Q: What does DFT (LDA) give for rosiaite (lead metaantimonate) (uniaxial [1-100] strain of +1.5%, laterally clamped)?
A: The electron effective mass m* is 0.42 mₑ.

Q: What does DFT-r2SCAN give for BaLiSF (space group P4/nmm, no. 129)?
A: The electron effective mass m* is 0.80 mₑ.

Task: estimate the DFT-r2SCAN result for Sr2MgZn2Sn2(PO4)4 (space group P1).
Answer: electron effective mass m* 0.72 mₑ

Q: What does SG4 give for Li2SiSe3 (space group Imm2, no. 44)?
A: The electron effective mass m* is 0.39 mₑ.